{"formula": "a-O-Sr-Ti (20 at.% Sr and 20 at.% Ti, balance O)", "case": "point defect As_Ti, average over sites", "xc": "hybrid DFT (HSE06)", "remark": "this method failed its lab check; a learned potential made the glass", "effective electron–electron correlation energy U (charge state 0) [eV]": -1.67}
{"formula": "amorphous La2O3", "case": "Ga on La's site, mean over sites", "xc": "hybrid DFT (HSE06)", "remark": "this method failed its lab check; a learned potential made the glass", "effective electron–electron correlation energy U (charge state -1) [eV]": -1.33}